Crystal	Space group	Case	Theory	Result	experimental value
SrGaZr2N4	Cmcm, #63	-	DFT-r2SCAN	dip position in the reflection spectrum 660 nm; dip reflectance 21 %	-
scheelite-type barium tungstate	-	at 4.5 GPa	DFT-r2SCAN	static k value 8.5	BaWO4 (scheelite, I41/a) at ambient pressure: static permittivity 8.1 (ceramic, at microwave frequency)
ScNi2Cu	P4/mmm, #123	-	DFT-r2SCAN	average partial charge on scandium by Bader partitioning 1.52 e; average partial charge on nickel by Bader partitioning -0.56 e; average partial charge on copper by Bader partitioning -0.39 e	-
CsScCdS3	Cmcm, #63	-	WC	median optical transition energy E_med 5.068 eV	-